[Slack's formula on r2SCAN's elastic constants] BeB₂S₄ (I-4, tetragonal): κ_lat at 300 K from Slack's equation = 42.7 W/mK